Computed values

Calculations on AgPSe3 (C2/m) with r2SCAN meta-GGA yield a magnetic moment of 0.00 μB/formula unit.
With r2SCAN meta-GGA, we obtain for CaB2TeO6 (P2_1/c) a magnetic moment of 0.00 μB/formula unit.
With r2SCAN meta-GGA, we obtain for claudetite arsenic(III) oxide (P2_1/c) a magnetic moment of 0.00 μB/formula unit.
With r2SCAN+rVV10, we obtain for CaHfN2 (R-3m) a magnetic moment of 0.00 μB/formula unit.
With HSE06 hybrid DFT, we obtain for SrPbZnReO6 (I-4) (remark: another spin order may be lower) a magnetic moment of 1.0 μB/formula unit.
With r2SCAN meta-GGA, we obtain for Li4Fe3GaO8 (R-3m) a magnetic moment of 0.00 μB/formula unit.
With r2SCAN meta-GGA, we obtain for CoPt2NiAl4 (Pmmm) (remark: another spin order may be lower) a magnetic moment of 1.22 μB/formula unit.
With PBE+U, we obtain for MgEu4Tl (Fmmm) (remark: another spin order may be lower) a magnetic moment of 29.89 μB/formula unit.
With r2SCAN+rVV10, we obtain for Ca4BiS2 (Cmcm) a magnetic moment of 0.00 μB/formula unit.
With r2SCAN+rVV10, we obtain for In2GeSe (I-42d) a magnetic moment of 0.00 μB/formula unit.
Calculations on ReWSe4 (P-6m2) with r2SCAN meta-GGA (remark: another spin order may be lower) yield a magnetic moment of 0.97 μB/formula unit.
Calculations on KSr2RuTc2O9 (I4/mmm) with HSE06 hybrid DFT yield a magnetic moment of 0.00 μB/formula unit.